Simulation summary

crystal & symmetry & method & remark & result \\
\hline
Ba-Cu-Au compound BaCu₅Au₇ & Imm2, No. 44 & r2SCAN & - & ΔE_hull 65 meV per atom; cohesive energy (E_coh) 3.68 eV atom⁻¹; DOS at the Fermi level 0.22 per eV per atom; bare electronic specific heat coefficient γ 6.8 mJ/(mol K²); mass per unit volume 13.79 g/cc; formation enthalpy with spin-orbit coupling -0.183 eV atom⁻¹ \\
Y-Mg-Zn compound YMg₁₁Zn & C2/m, No. 12 & r2SCAN & - & ΔE_hull 23 meV per atom; cohesive energy (E_coh) 1.93 eV atom⁻¹; DOS at the Fermi level 0.36 per eV per atom; bare electronic specific heat coefficient γ 10.9 mJ/(mol K²); mass per unit volume 2.39 g/cc \\
Er-Re compound ErRe₂ & P6₃/mmc, No. 194 & r2SCAN & 4f levels left out & ΔE_hull 0.0 meV per atom; DOS at the Fermi level 0.70 per eV per atom; bare electronic specific heat coefficient γ 4.92 mJ/(mol K²); mass per unit volume 16.39 g/cc; formation enthalpy with spin-orbit coupling -0.328 eV atom⁻¹ \\
SrYbZn₂O₂S₂ & P3m1, No. 156 & r2SCAN & - & ΔE_hull 104 meV per atom; cohesive energy (E_coh) 4.34 eV atom⁻¹; DOS at the Fermi level 0.23 per eV per atom; bare electronic specific heat coefficient γ 4.40 mJ/(mol K²); mass per unit volume 5.58 g/cc; formation enthalpy with spin-orbit coupling -2.040 eV atom⁻¹ \\